First-principles data

cubic CaNbF6 / r2SCAN / largest atomic moment 0.48 μB / magnetisation 0.00 T / lead of parallel spins over the best other order -1 meV per magnetic atom
CrTi2O6 (P42/mnm, No. 136) / r2SCAN+U+rVV10 / density 4.47 g/cm³ / energy above competing phases 50 meV/atom
beta-beryllium oxide, [100]–[001] shear strain: +2.25% / PBEsol / bulk modulus 206 GPa; vs experiment: unstrained BeO (bromellite, wurtzite, P63mc): bulk modulus 212 GPa (assuming K' = 4)
RuOs3Al4 (Im-3m) / PBEsol / volume 13 Å³ per atom